Q: What does G0W0@r2SCAN give for Nd₂ScInO₆ [P31m] (gap: G0W0) (remark: 4f levels left out)?
A: The calculated least direct gap by G0W0, before the exciton is 4.73 eV.